First-principles data

compound, symmetry, functional, electron effective mass at 9° from [101] [m0], electron effective mass at 30° from [101̄] [m0], effective mass of electrons (3° from the normal to the a–c plane) [m0]
C17H15BrO2S, P-1, r2SCAN+rVV10, 7.7, 16, 43